Simulation summary

PET-OMAD-S (machine-learned potential) run on AlB2P3 (Imm2) finished: conventional cell volume (Z = 2) = 169.0 Å³
r2SCAN run on HfCdGa2 (P4/mmm) finished: cell volume V = 71.71 Å³, number of formula units Z = 1
PBE run on TiW4 (R-3m) finished: unit cell volume (hexagonal axes) = 240.5 Å³, number of formula units Z = 3
r2SCAN run on SrAuIn2Ge (I4mm) finished: volume of the conventional unit cell = 246.2 Å³, number of formula units Z = 2
SevenNet-0 (machine-learned potential) run on Y2SiSe (R-3m) finished: unit cell volume (hexagonal axes, 12 atoms) = 301.1 Å³
r2SCAN run on YMgIn (P63/mmc) finished: unit cell volume (Z = 2) = 150.8 Å³
PBE run on orthorhombic CuSe finished: unit cell volume (24 atoms) = 486.6 Å³, volume per atom = 20.28 Å³
r2SCAN run on Ti6InAlN2 (Fm-3m) finished: volume of the conventional unit cell = 570.8 Å³, number of atoms in the cell = 40, volume per atom = 14.27 Å³
HSE06 run on Cd2GeSiP4 (I-4) finished: volume of the unit cell = 349.1 Å³, number of atoms in the cell = 16
LDA run on HfW5Ga2 (P-4m2) finished: cell volume V = 122.9 Å³, number of formula units Z = 1
r2SCAN+rVV10 run on beta-tin Si finished: volume of the conventional unit cell (4 atoms) = 60.74 Å³
r2SCAN+D3(BJ) run on C14H4Br6N4 (P-1) finished: unit cell volume = 422.8 Å³, number of formula units Z = 1
r2SCAN+rVV10 run on Bi2PtO6 (Pca21) finished: conventional cell volume = 448.2 Å³, number of atoms in the cell = 36
r2SCAN run on Ag7Zr4O12 (P31m) finished: cell volume (23 atoms) = 372.8 Å³
r2SCAN+rVV10 run on TlCuTa2S4 (R3m) finished: cell volume V (hexagonal axes, 24 atoms) = 456.0 Å³
r2SCAN+rVV10 run on GaGe2Sb (I-42d) finished: cell volume V = 411.0 Å³, number of atoms in the cell = 16
r2SCAN run on Cr6C (Pmmm) finished: cell volume (Z = 1) = 83.44 Å³
PBEsol run on Mo3CoNi2Si3 (Imm2) finished: conventional cell volume = 253.7 Å³, number of formula units Z = 2, volume per atom = 14.09 Å³
PET-OMat-S (machine-learned potential) run on RuPt3 (Pm-3m) finished: unit-cell volume (4 atoms) = 60.64 Å³
HSE06+D3 run on Te2Se (R3m) finished: unit-cell volume (hexagonal axes) = 257.7 Å³, number of atoms in the cell = 9, volume per atom = 28.63 Å³
AM05 run on Ca2CdSn (Fm-3m) finished: unit cell volume (Z = 4) = 432.9 Å³
LDA run on SnTe (R-3m) finished: cell volume V (hexagonal axes, Z = 6) = 376.4 Å³, volume per atom = 31.37 Å³
PET-OMat-S (machine-learned potential) run on NpFe2Ge2 (I4/mmm) finished: unit-cell volume (Z = 2) = 159.8 Å³
r2SCAN+rVV10 run on Tl2Cd3Te4 (Ibam) finished: conventional cell volume = 1203 Å³, number of formula units Z = 4